| Crystal | Space group | Method | Result |
|---|---|---|---|
| In$_{9}$SnTe$_{6}$ | I4/m | r²SCAN+rVV10 | unscreened intraband plasma energy 2.35 eV; minimum Drude plasma frequency over polarization directions 1.75 eV; first (lowest) plasmon energy 13.07 eV; solar absorptance α$_{s}$ (opaque) 41 %; luminous transmittance of a 10 nm thick film 12 %; hyperbolic bandwidth 0.00 eV |
| CaSb | P-62m | r²SCAN+rVV10 | unscreened intraband plasma energy 3.17 eV; minimum Drude plasma frequency over polarization directions 1.17 eV; first (lowest) plasmon energy 12.37 eV; interband absorption onset energy 0.35 eV; solar absorptance α$_{s}$ (opaque) 62 % |
| Cu$_{2}$SbTe$_{2}$ | P6$_{3}$/mmc | r²SCAN+rVV10 | unscreened intraband plasma energy 3.88 eV; first (lowest) plasmon energy 16.64 eV; −ε′/ε″ (633 nm) 0.42; solar absorptance α$_{s}$ (opaque) 34 %; luminous transmittance of a 10 nm thick film 18 %; hyperbolic bandwidth 0.00 eV |
| Zr$_{6}$InBi | Amm2 | r²SCAN | unscreened intraband plasma energy 2.66 eV; minimum Drude plasma frequency over polarization directions 2.31 eV; first (lowest) plasmon energy 16.11 eV; solar absorptance α$_{s}$ (opaque) 43 %; luminous transmittance of a 10 nm thick film 21 %; hyperbolic bandwidth 0.00 eV |
| tetragonal NdRh4B4 | P42/nmc | r²SCAN | unscreened intraband plasma energy 3.59 eV; minimum Drude plasma frequency over polarization directions 2.70 eV; solar absorptance α$_{s}$ (opaque) 43 %; luminous transmittance of a 10 nm thick film 24 %; avg. Im ε$_{inter}$ for λ from 800 to 2500 nm 34 |
| Y$_{2}$ScIn$_{2}$ | Immm | r²SCAN | unscreened intraband plasma energy 2.95 eV; minimum Drude plasma frequency over polarization directions 1.91 eV; first (lowest) plasmon energy 12.33 eV; −ε′/ε″ (633 nm) 0.22; solar absorptance α$_{s}$ (opaque) 48 %; luminous transmittance of a 10 nm thick film 41 % |
| Hf$_{2}$Ni$_{3}$Al | P6$_{3}$/mmc | r²SCAN | unscreened intraband plasma energy 3.32 eV; minimum Drude plasma frequency over polarization directions 3.10 eV; first (lowest) plasmon energy 18.24 eV; −ε′/ε″ (633 nm) 0.04; solar absorptance α$_{s}$ (opaque) 38 %; luminous transmittance of a 10 nm thick film 19 % |
| SrLa2Ni2 | P4/mbm | r²SCAN | unscreened intraband plasma energy 2.70 eV; minimum Drude plasma frequency over polarization directions 2.61 eV; first (lowest) plasmon energy 10.19 eV; −ε′/ε″ (633 nm) 0.18; solar absorptance α$_{s}$ (opaque) 41 %; luminous transmittance of a 10 nm thick film 25 % |
| Sn3AsSe2 | I4/mmm | r²SCAN+rVV10 | unscreened intraband plasma energy 4.21 eV; minimum Drude plasma frequency over polarization directions 2.26 eV; first (lowest) plasmon energy 15.79 eV; solar absorptance α$_{s}$ (opaque) 37 %; luminous transmittance of a 10 nm thick film 10 %; hyperbolic bandwidth 0.00 eV |
| SrPtAuAl$_{2}$ | P4/nmm | r²SCAN | unscreened intraband plasma energy 4.82 eV; minimum Drude plasma frequency over polarization directions 3.74 eV; first (lowest) plasmon energy 11.83 eV; −ε′/ε″ (633 nm) 1.1; solar absorptance α$_{s}$ (opaque) 28 %; luminous transmittance of a 10 nm thick film 33 % |
| NbRh$_{3}$Al$_{2}$ | P4/mmm | r²SCAN | unscreened intraband plasma energy 5.45 eV; minimum Drude plasma frequency over polarization directions 5.28 eV; first (lowest) plasmon energy 20.96 eV; solar absorptance α$_{s}$ (opaque) 42 %; luminous transmittance of a 10 nm thick film 20 %; hyperbolic bandwidth 0.00 eV |
| Y2Cu2Sn | P4/mbm | r²SCAN | unscreened intraband plasma energy 3.95 eV; minimum Drude plasma frequency over polarization directions 2.82 eV; first (lowest) plasmon energy 13.90 eV; solar absorptance α$_{s}$ (opaque) 42 %; luminous transmittance of a 10 nm thick film 26 %; hyperbolic bandwidth 0.00 eV |
| Nb$_{5}$W$_{2}$ | I4/mmm | r²SCAN | unscreened intraband plasma energy 7.49 eV; minimum Drude plasma frequency over polarization directions 6.36 eV; −ε′/ε″ (633 nm) 0.15; solar absorptance α$_{s}$ (opaque) 32 %; luminous transmittance of a 10 nm thick film 18 %; avg. Im ε$_{inter}$ for λ from 800 to 2500 nm 28 |
| tetragonal Hf2AlBi3 | P-4m2 | r²SCAN | unscreened intraband plasma energy 3.77 eV; minimum Drude plasma frequency over polarization directions 2.20 eV; first (lowest) plasmon energy 16.43 eV; solar absorptance α$_{s}$ (opaque) 48 %; luminous transmittance of a 10 nm thick film 20 %; hyperbolic bandwidth 0.00 eV |
| Sc$_{3}$Mg$_{3}$PdGe$_{2}$ | P-62m | r²SCAN | unscreened intraband plasma energy 2.43 eV; minimum Drude plasma frequency over polarization directions 1.63 eV; first (lowest) plasmon energy 14.84 eV; solar absorptance α$_{s}$ (opaque) 47 %; luminous transmittance of a 10 nm thick film 23 %; hyperbolic bandwidth 0.01 eV |
| SrC | C2/m | r²SCAN+rVV10 | unscreened intraband plasma energy 3.01 eV; minimum Drude plasma frequency over polarization directions 1.24 eV; first (lowest) plasmon energy 2.51 eV; energy width of the transparent range above the plasmon 1.05 eV; −ε′/ε″ (633 nm) 0.34; solar absorptance α$_{s}$ (opaque) 51 % |
| WP$_{2}$ | C2/m | r²SCAN | unscreened intraband plasma energy 2.90 eV; minimum Drude plasma frequency over polarization directions 2.12 eV; solar absorptance α$_{s}$ (opaque) 55 %; luminous transmittance of a 10 nm thick film 26 %; hyperbolic bandwidth 0.00 eV; avg. Im ε$_{inter}$ for λ from 800 to 2500 nm 17 |
| Ta3Co | Pm-3n | r²SCAN | unscreened intraband plasma energy 3.07 eV; first (lowest) plasmon energy 21.30 eV; −ε′/ε″ (633 nm) 0.15; solar absorptance α$_{s}$ (opaque) 32 %; luminous transmittance of a 10 nm thick film 10 %; avg. Im ε$_{inter}$ for λ from 800 to 2500 nm 66 |
| CaAu10Sn | Pmmm | r²SCAN | unscreened intraband plasma energy 4.76 eV; minimum Drude plasma frequency over polarization directions 4.06 eV; −ε′/ε″ (633 nm) 0.76; solar absorptance α$_{s}$ (opaque) 33 %; luminous transmittance of a 10 nm thick film 35 %; hyperbolic bandwidth 0.00 eV |
| Ba$_{2}$RhAuGe | P4/nmm | r²SCAN | unscreened intraband plasma energy 1.79 eV; minimum Drude plasma frequency over polarization directions 1.43 eV; first (lowest) plasmon energy 9.53 eV; −ε′/ε″ (633 nm) 0.23; solar absorptance α$_{s}$ (opaque) 51 %; luminous transmittance of a 10 nm thick film 45 % |
| Ba2PdCu3Ge4 | P-4m2 | r²SCAN | unscreened intraband plasma energy 4.69 eV; minimum Drude plasma frequency over polarization directions 2.28 eV; first (lowest) plasmon energy 12.29 eV; −ε′/ε″ (633 nm) 0.64; solar absorptance α$_{s}$ (opaque) 39 %; luminous transmittance of a 10 nm thick film 45 % |
| ordered NiTe$_{0.5}$Se$_{0.5}$ | Amm2 | r²SCAN | unscreened intraband plasma energy 4.02 eV; minimum Drude plasma frequency over polarization directions 2.63 eV; first (lowest) plasmon energy 18.99 eV; −ε′/ε″ (633 nm) 0.39; solar absorptance α$_{s}$ (opaque) 41 %; luminous transmittance of a 10 nm thick film 35 % |
| ScPtAuIn | F-43m | r²SCAN | unscreened intraband plasma energy 6.39 eV; first (lowest) plasmon energy 12.10 eV; −ε′/ε″ (633 nm) 1.3; solar absorptance α$_{s}$ (opaque) 32 %; luminous transmittance of a 10 nm thick film 50 %; avg. Im ε$_{inter}$ for λ from 800 to 2500 nm 37 |
| RhIr$_{4}$ | R-3m | r²SCAN | unscreened intraband plasma energy 9.89 eV; minimum Drude plasma frequency over polarization directions 9.46 eV; −ε′/ε″ (633 nm) 0.66; solar absorptance α$_{s}$ (opaque) 19 %; luminous transmittance of a 10 nm thick film 9 %; hyperbolic bandwidth 0.00 eV |